Crystal, Space group, Case, lab value, Functional, Result
Bi₂NiHfO₆, P2₁/c, -, -, r²SCAN+U, size of the Ni NMR quadrupolar coupling C_Q 3.94 MHz; position of the highest-frequency peak in the nickel NQR spectrum 2.07 MHz; EFG V_zz (Hf) 2.90 ×10²¹ V/m²; η of the EFG at Hf 0.83; size of the Hf NMR quadrupolar coupling C_Q 236 MHz; position of the highest-frequency peak in the hafnium NQR spectrum 46.9 MHz
RbErBeSe₃, Cmcm, -, -, r²SCAN+rVV10, mean atoms-in-molecules (AIM) charge on Rb 0.82 e; mean atoms-in-molecules (AIM) charge on Er 1.89 e; mean atoms-in-molecules (AIM) charge on Be 1.62 e; mean atoms-in-molecules (AIM) charge on Se -1.45 e
Ge₆SiC, P1, "neutral Ge vacancy defect (site 6 of 6), 32-atom cell", -, DFT (PBEsol), average outward displacement of the defect's nearest neighbors -0.515 Å; maximum host-atom displacement Δr_max 0.846 Å
Ba₂CoO₄, P2₁/c, -, -, r²SCAN+U, elongation of the Wulff shape 1.015; flatness of the crystal's equilibrium form 1.07; largest {hkl} Wulff area fraction 22 %; mean specific surface energy of the Wulff polyhedron 0.72 J m⁻²; formation energy at a particle size of 5 nm -2.162 eV per atom
SiCl₄, P2₁/c, -, SiCl4 (phase not stated): density 1.9 g/cm³ (176 K), r²SCAN+rVV10, shear elastic modulus 5.1 GPa; elastic modulus 12.6 GPa; transverse contraction ratio 0.23; mass per unit volume 2.06 g cm⁻³; bulk modulus B 7.8 GPa; universal anisotropy index A^U 0.21
MgTi2VO6, R3, at 300 K, -, r²SCAN+U, phononic part of the thermal conductivity 12 W/(m·K); phonon thermal conductivity of the isotopically pure crystal 12 W/(m·K); lattice thermal conductivity of a polycrystal with 100 nm grains 8.0 W/(m·K); phononic thermal diffusivity 4.1 mm²/s; C_V per unit volume 3.00 MJ/(m³ K); heat-capacity-weighted anharmonic linewidth-to-frequency ratio in percent 1.3
PrCrTeO6, P-31c, -, -, r²SCAN+U, total magnetic moment without the 4f contribution 0.00 μB per formula unit
Gd₂Mo₂C₃, C2/m, -, -, r2SCAN meta-GGA, "absorption cross section per particle volume (C_abs/V) for a small sphere immersed in water, 400 to 700 nm 17 μm²/μm³; absorption cross section per particle volume (C_abs/V) for a small sphere immersed in water, 700 to 1350 nm 6.0 μm²/μm³"